{"compound": "Cd5S3Se2", "space_group": "#8", "method": "PBE", "unit cell volume [Å³]": 548.8, "number of atoms in the cell": 20}
{"compound": "UBa2N3", "space_group": "#67", "method": "r2SCAN", "unit cell volume [Å³]": 511.2, "number of formula units Z": 4, "volume per atom [Å³]": 21.30}
{"compound": "Nb12Sb7Te21", "space_group": "#160", "method": "r2SCAN", "unit cell volume (hexagonal axes) [Å³]": 2914, "number of formula units Z": 3}
{"compound": "Cu3La3Sb4", "space_group": "#220", "method": "r²SCAN+rVV10", "unit cell volume (Z = 4) [Å³]": 953.6}
{"compound": "AlB2-type TiB2", "method": "LDA", "unit cell volume (3 atoms) [Å³]": 24.57, "volume per atom [Å³]": 8.192}
{"compound": "Na4CoBr6", "space_group": "Cc", "method": "r²SCAN+U+rVV10", "unit cell volume [Å³]": 1329, "number of formula units Z": 4}
{"compound": "CoVP", "space_group": "#62", "method": "r²SCAN+rVV10", "unit cell volume [Å³]": 135.5, "number of formula units Z": 4}
{"compound": "CdPbSSe", "space_group": "#156", "method": "PET-OMAD-S (machine-learned potential)", "unit cell volume [Å³]": 110.1, "number of formula units Z": 1}
{"compound": "CuLiPO3F", "space_group": "#62", "method": "HSE06", "unit cell volume [Å³]": 460.9, "number of formula units Z": 4}
{"compound": "In2AlGa3Hg2", "space_group": "#71", "method": "OFR2", "unit cell volume (16 atoms) [Å³]": 341.8}
{"compound": "CaCN2", "space_group": "R-3m", "method": "r2SCAN", "unit cell volume (hexagonal axes) [Å³]": 174.8, "number of formula units Z": 3}
{"compound": "CuIrTe2", "space_group": "R-3m", "method": "r²SCAN+rVV10", "unit cell volume (hexagonal axes) [Å³]": 507.6, "number of formula units Z": 6}